DFT results

Task: estimate the r2SCAN result for RbScCr₂O₈ (C2/m).
Answer: electric field gradient Vzz at Rb -3.89 ×10²¹ V/m², EFG asymmetry (Rb) 0.06, modulus of the rubidium nuclear quadrupole coupling e²Qq/h 12.6 MHz, highest nuclear quadrupole resonance frequency of rubidium 6.28 MHz, electric field gradient Vzz at Sc -0.65 ×10²¹ V/m² and EFG asymmetry (Sc) 0.11

Task: estimate the HSE06+D3 result for C₄H₁₀Cl₂N₁₀Zn (C2/c) (+2.4% (001) biaxial strain) (remark: doubtful).
Answer: directional harmonic mean hole mass ⟨1/mh*⟩⁻¹ 8.195 mₑ

Q: What does HSE06+D3 give for VS2IBr (P-1)?
A: The V/N is 25.1 Å³/atom.

Task: estimate the G0W0+BSE result for C14H14N4O6 (P-1) (at 6 GPa).
Answer: lowest direct exciton binding energy 1.159 eV and BSE refractive index at 589 nm 1.889

Q: What does r2SCAN+U give for Ni3VSb2(PO4)6 (R3)?
A: The effective hole mass parallel to the ab plane is 24 mₑ.

Q: What does r2SCAN give for Ti₂Ir₂In (P4/mbm)?
A: The maximum ρλ over the transport axes is 16.9 ×10⁻¹⁶ Ω m².

Task: estimate the a dielectric-dependent hybrid+SOC result for the SrSnO₃/SrTiO₃ heterojunction (substrate: GdScO₃(001)).
Answer: valence-band edge of the first layer above that of the second layer -1.030 eV, calculated energy gap of the first layer 4.499 eV and calculated energy gap of the second layer 3.403 eV

Task: estimate the r2SCAN result for KBaSbO₄ (I4mm).
Answer: bulk elastic modulus 96 GPa